formula & symmetry & functional & result \\
\hline
PdAg & Pmmn, No. 59 & HSE06 & cell volume V 64.87 Å³; number of atoms in the cell 4 \\
Ti2W3 & C2/m & MACE-MPA-0 (machine-learned potential) & unit cell volume (Z = 2) 160.5 Å³ \\
Li$_{2}$Co$_{6}$Pd$_{2}$In$_{3}$ & P6$_{3}$/mmc, No. 194 & PBE & volume of the conventional unit cell 388.7 Å³; number of formula units Z 2 \\
AlB3N4 & P-43m & PBEsol & unit cell volume (8 atoms) 55.70 Å³ \\
SbSiSe & P-1 & r²SCAN+rVV10 & unit cell volume (6 atoms) 169.7 Å³; volume per atom 28.28 Å³ \\
Cu$_{2}$MnAl Heusler alloy & - & r²SCAN & unit cell volume 206.1 Å³; number of formula units Z 4 \\
Sr$_{2}$In$_{6}$Si & P$\bar{3}$m1, No. 164 & r²SCAN & unit cell volume 244.3 Å³; number of formula units Z 1 \\
Ca3LaTe4 & Cmmm & PET-OMAD-S (machine-learned potential) & volume of the conventional unit cell 504.6 Å³; number of atoms in the cell 16; volume per atom 31.54 Å³ \\
Ti2ZrNbSi8 & Cm & r²SCAN & volume of the conventional unit cell (24 atoms) 359.1 Å³ \\
BaSrLuBiO$_{6}$ & F$\bar{4}$3m, No. 216 & r²SCAN & conventional cell volume 608.5 Å³; number of formula units Z 4 \\
TiTa$_{2}$Nb$_{4}$ & C2/m, No. 12 & PET-OMAD-S (machine-learned potential) & cell volume V (Z = 2) 243.5 Å³ \\
Zr3O & P6322 & PBEsol & volume of the unit cell 139.2 Å³; number of formula units Z 2 \\
Fe4PtNi & P6/mmm & PET-OMat-S (machine-learned potential) & volume of the conventional unit cell 67.74 Å³; number of formula units Z 1; volume per atom 11.29 Å³ \\
Co$_{2}$(TeO$_{3}$)Cl$_{2}$ & P2$_{1}$/m, No. 11 & r²SCAN+U+rVV10 & unit cell volume 263.4 Å³; number of atoms in the cell 16 \\
CsIr$_{2}$P$_{2}$ & I4/mmm, No. 139 & r²SCAN+rVV10 & conventional cell volume 220.3 Å³; number of formula units Z 2 \\
YAl2Ge2 & P-3m1 & r²SCAN & unit-cell volume (5 atoms) 103.4 Å³ \\
Y6WS12 & R-3 & PBEsol & unit cell volume (hexagonal axes, Z = 3) 1275 Å³ \\
Np$_{2}$Ir$_{3}$Al & P6$_{3}$/mmc, No. 194 & r²SCAN & cell volume (12 atoms) 214.3 Å³; volume per atom 17.86 Å³ \\
NaAu$_{3}$ZrTe$_{4}$ & Imm2, No. 44 & r²SCAN & unit cell volume (Z = 4) 1108 Å³ \\
GaTa & P6$_{3}$/mmc, No. 194 & PBEsol & unit-cell volume 86.01 Å³; number of formula units Z 2 \\
Ti$_{4}$CN$_{3}$ & Pm$\bar{3}$m, No. 221 & PET-MAD-S 1.6 (machine-learned potential) & unit cell volume (Z = 1) 77.68 Å³; volume per atom 9.711 Å³ \\
orthorhombic Sr$_{2}$Ge & Pnma, No. 62 & MACE-MPA-0 (machine-learned potential) & conventional cell volume (12 atoms) 403.1 Å³; volume per atom 33.59 Å³ \\
Mo$_{3}$Rh & Pm$\bar{3}$n, No. 223 & r²SCAN+SOC & volume of the unit cell 121.7 Å³; number of atoms in the cell 8 \\
MnAlCl$_{6}$ & C2, No. 5 & r²SCAN+U+rVV10 & conventional cell volume (16 atoms) 363.5 Å³ \\